PET-OMAD-S (machine-learned potential) run on K₁₀Au₂As₃P (space group P3m1) finished: cell volume = 529.6 Å³, number of formula units Z = 1, volume per atom = 33.10 Å³
DFT (PBEsol) run on Ca₃AlN₃ (space group P4/mmm) finished: unit cell volume = 110.6 Å³, number of formula units Z = 1
DFT (r2SCAN) run on LiSbS (space group P2₁/m) finished: unit cell volume (Z = 2) = 141.0 Å³
HSEsol run on rock-salt CrN (space group Fm-3m) finished: unit cell volume (Z = 4) = 69.20 Å³